[r2SCAN] WSiC₂ (P6₃mc, no. 186): net moment = 0.00 μB/formula unit
[r²SCAN+rVV10] AgAuS (Pnma, no. 62): net moment = 0.00 μB/formula unit
[HSEsol] fluorite neptunia: net moment = 3.0 μB/formula unit
[AM05] TaVIr₂O₈ (Immm, no. 71) (remark: another spin order may be lower): net moment = 0.91 μB/formula unit
[r²SCAN+rVV10] arsenic(V) fluoride (I4, no. 79): net moment = 0.00 μB/formula unit
[PBE] MgAg₂Sn (Pmmn, no. 59): net moment = 0.00 μB/formula unit
[r²SCAN+rVV10] Tb2Se3 (Pnma) (remark: 4f moments left out): net moment = 0.00 μB/formula unit
[r2SCAN] FeB-type hafnium monoboride (Pnma, no. 62): net moment = 0.00 μB/formula unit
[r2SCAN] Hf2Mn2CoGa (C2/m): net moment = 0.00 μB/formula unit
[r2SCAN] NaI2F (P-6m2): net moment = 0.00 μB/formula unit
[r2SCAN] GeSi (P6̄m2, no. 187): net moment = 0.00 μB/formula unit
[r²SCAN+D4] Bi₂ZnO₄ (Ccce, no. 68): net moment = 0.00 μB/formula unit